Calculated properties

crystal & symmetry & functional & average distance from the In site to its 6 nearest neighbors [Å] \\
\hline
Sn₂BiInSe₂S₃ & #8 & PBEsol & 2.734 \\